Simulation summary

Within r2SCAN + spin-orbit coupling, Pd5Rh4V4 [No. 87] is found to have a spin contribution to the magnetization of 0.22 T.

IrTa [No. 123] (+0.5% uniaxial strain along [100]) was studied in r2SCAN, where its minimum optical phonon frequency ω_min at the Γ point (imaginary modes negative) equals 123.4 cm⁻¹.

Within r2SCAN, Ni2SrGe [No. 194] is found to have a free-carrier plasma energy without interband screening of 5.34 eV, a lowest principal unscreened plasma frequency of 1.62 eV, a lowest plasmon energy of 12.37 eV, a Q_LSP (−ε′/ε″) at 633 nm of 0.12, a solar absorptance of an opaque sample of 43 % and a daylight transmission at 10 nm thickness of 39 %.

Within OFR2, NbWCN [No. 51] is found to have a volume of 10 Å³ per atom.

Within r2SCAN, Ga3Ca7N2 [No. 65] is found to have an imaginary part of the interband dielectric function at 0.5 eV of 8.3, an imaginary part of the interband dielectric function at 0.75 eV of 7.3, an imaginary part of the interband dielectric function at 1 eV of 6.6, an imaginary part of the interband dielectric function at 1.25 eV of 5.3, an imaginary part of the interband dielectric function at 1.5 eV of 6.5 and an imaginary part of the interband dielectric function at 2 eV of 11.

SnCuZr4C2 [No. 187] was studied in MACE-MPA-0 (machine-learned potential), where its E_f equals -0.6 eV per atom.

SrTiO3 [R-3] was studied in HSE06, where its calculated E_g equals 5.4 eV. As measured, SrTiO3 (perovskite) has a band gap of 3.2 eV (n-type anode, band-gap light photon energy).

Within r2SCAN, GaMn6ZrGe5 [No. 187] is found to have a maximum on-site magnetic moment of 2.46 Bohr magnetons, a net magnetization of 0.00 T, a modulus of the electron spin polarization P(E_F) of 0.00 % and a ferromagnetic stabilization energy relative to the lowest competing magnetic order of -5 meV per magnetic atom.

O vacancy in akimotoite (MgSiO3) [R-3] was studied in HSE06, where its ε(2+/+) − E_v equals 3.97 eV, its E_c − ε(2+/+) equals 4.17 eV, its ε(+/0) − E_v equals 4.16 eV, its E_c − ε(+/0) equals 3.97 eV, its ε(0/-) − E_v equals 7.56 eV and its E_c − ε(0/-) equals 0.58 eV.

Within HSE06, cubic perovskite TlMnCl3 [Pm-3m] is found to have an E_f of -1.4 eV per atom.

P-type conduction in MgNa3HP2O8 [No. 2] was studied in HSE06 + spin-orbit coupling, where its Seebeck coefficient (1e+18 cm⁻³ doping, 600 K) equals 776 uV/K, its Seebeck coefficient (1e+19 cm⁻³ doping, 600 K) equals 578 uV/K, its Seebeck coefficient (1e+20 cm⁻³ doping, 600 K) equals 380 uV/K and its Seebeck coefficient (1e+21 cm⁻³ doping, 600 K) equals 187 uV/K.

Within r2SCAN, Sn7Gd3 [No. 65] is found to have an average Bader volume of Gd of 19.4 Å3 and an average Bader volume of Sn of 29.4 Å3.